First-principles data

Formula & Symmetry & Method & Result \\
\hline
La$_{2}$Co$_{2}$GeSi & P4mm & N12 & cell volume V 115.6 Å³; number of atoms in the cell 6 \\
Sr$_{3}$V$_{2}$O$_{7}$ & I4/mmm & r2SCAN+U & conventional cell volume (Z = 4) 598.6 Å³ \\